At the r²SCAN level, LaRu2SiAs (space group I4mm) shows a volume of the unit cell of 182.0 Å³ and a number of formula units Z of 2.
According to r²SCAN, LaIrNbO6 (space group P-31c) has a cell volume of 250.3 Å³ and a number of formula units Z of 2.
According to r²SCAN, CaAcAlHfO₆ (space group Pc, monoclinic) has a volume of the conventional unit cell (20 atoms) of 244.4 Å³.
According to MACE-MPA-0 (machine-learned potential), MnAu2Zn (space group Fm-3m) has a volume of the unit cell (Z = 4) of 262.7 Å³ and a volume per atom of 16.42 Å³.
According to r²SCAN, PaSbO₅ (space group C2/c, monoclinic) has a volume of the unit cell of 395.9 Å³ and a number of formula units Z of 4.
At the r2SCAN+D4 level, SOCl₃ (space group P1, triclinic) shows a cell volume (Z = 2) of 258.6 Å³.
At the r2SCAN+U level, Mg(BF₄)F (space group Cmc2₁, orthorhombic) shows a volume of the unit cell of 384.4 Å³, a number of atoms in the cell of 28 and a volume per atom of 13.73 Å³.
According to DFT-LDA, Zn₃SiGe₂P₆ (space group C2, monoclinic) has a unit-cell volume of 452.8 Å³ and a number of atoms in the cell of 24.
At the r2SCAN+rVV10 level, Cs₂Pt₂In (space group Immm, orthorhombic) shows a volume of the conventional unit cell of 301.1 Å³ and a number of atoms in the cell of 10.
At the TPSS level, Sc₂InN₃ (space group P3̄m1, trigonal) shows a unit cell volume (6 atoms) of 71.66 Å³.
At the optB88-vdW level, LiInNCl (space group R3m, rhombohedral) shows a cell volume (hexagonal axes) of 195.1 Å³ and a number of atoms in the cell of 12.
According to r2SCAN+U+rVV10, CuSi2O5 (space group C2/m) has a unit cell volume (Z = 4) of 456.3 Å³.